DFT results

With HSE06, we obtain for Cs2Rb2CdP2 (space group R-3m) a calculated energy gap of 1.4 eV.
With r2SCAN, we obtain for rhombohedral tricalcium silicate (space group R3m, no. 160) a calculated energy gap of 3.8 eV.
Calculations on monoclinic GeSbF5 (space group C2/c, no. 15) with HSE06 yield a calculated energy gap of 3.7 eV.
With r2SCAN+D3(BJ)-ATM, we obtain for trigonal PtHf2S5Se (space group P3m1, no. 156) a calculated energy gap of 0.8 eV.
With HSE06, we obtain for cubic LaK2IO6 (space group Fm-3m, no. 225) a calculated energy gap of 4.3 eV.
Calculations on rhombohedral ordered K0.2Na0.8Br (space group R-3m, no. 166) (cell parameters taken from KNa4Cl5) with DD-r2SCANH+SOC yield a calculated energy gap of 7.5 eV.
Calculations on monoclinic CrLi5O4 (space group P2/m, no. 10) with HSE06 yield a calculated energy gap of 4.9 eV.
With r2SCAN+rVV10, we obtain for hexagonal Ba3NTe (space group P63/mmc, no. 194) a calculated energy gap of 0.0 eV.
Calculations on tetragonal NpK2O4 (space group I4/mmm, no. 139) with r2SCAN+U yield a calculated energy gap of 2.3 eV.
With HSE06, we obtain for rhombohedral FeV3Nb2 (space group R-3m, no. 166) (-3% equibiaxial strain in (0001)) a calculated energy gap of 0.0 eV.
With HSE06, we obtain for cubic PbY3C (space group Pm-3m, no. 221) (-1.6% equibiaxial strain in (110)) a calculated energy gap of 0.0 eV.